DFT results

Compound  Symmetry  Method  Result
CrV2O6  C2/m  r2SCAN+U  E_hull 96 meV/atom; Fermi-level density of states 0.22 per eV per atom; bare Sommerfeld coefficient 4.68 mJ/(mol K²); density ρ 4.37 g/cc
AcRh2Sn  R-3m  r²SCAN  E_hull 0.0 meV/atom; cohesive energy per atom 5.15 eV per atom; Fermi-level density of states 0.46 per eV per atom; bare Sommerfeld coefficient 4.36 mJ/(mol K²); density ρ 9.98 g/cc; E_form (SOC) -0.740 eV per atom
Ra4IrI4  C2/m  r2SCAN+rVV10  E_hull 53 meV/atom; cohesive energy per atom 3.60 eV per atom; Fermi-level density of states 0.30 per eV per atom; bare Sommerfeld coefficient 6.30 mJ/(mol K²); density ρ 6.27 g/cc; E_form (SOC) -1.339 eV per atom
Nb5Ga2As  I4/mcm  r²SCAN  E_hull 0.0 meV/atom; cohesive energy per atom 5.62 eV per atom; Fermi-level density of states 0.25 per eV per atom; bare Sommerfeld coefficient 4.72 mJ/(mol K²); density ρ 8.41 g/cc